DFT results

At the r2SCAN+rVV10 level, amorphous aluminum hafnium lanthanum oxide (Hf/(Al+Hf+La) = 0.27, La/(Al+Hf+La) = 0.05) (remark: a learned potential made the glass; this method failed its lab check; its conductivities tend to be low) shows a κ_AF(600 K) of 1.25 W/mK.
At the PBEsol level, trigonal V6GeSn5 (P3m1, no. 156) (remark: doubtful) shows a formation energy from the elements of 0.63 eV per atom.
At the r²SCAN level, orthorhombic GaHoO3 (Pnma, no. 62) (at 300 K) shows a lattice thermal conductivity (κ_l) along [100] of 6.7 W/mK, a b-axis lattice thermal conductivity of 7.0 W/mK and a lattice thermal conductivity κ_l in the c direction of 7.2 W/mK.
At the r2SCAN+U level, orthorhombic Ti4CrLaBa4O15 (Cmmm, no. 65) shows a principal EFG component V_zz at the La site of 4.01 ×10²¹ V/m², an EFG asymmetry parameter η at the La site of 0.07, an absolute value of the nuclear quadrupole coupling constant of lanthanum of 20.0 MHz, a maximum lanthanum nuclear quadrupole resonance (NQR) frequency of 4.27 MHz, a principal EFG component V_zz at the Cr site of -1.43 ×10²¹ V/m² and an EFG asymmetry parameter η at the Cr site of 0.89.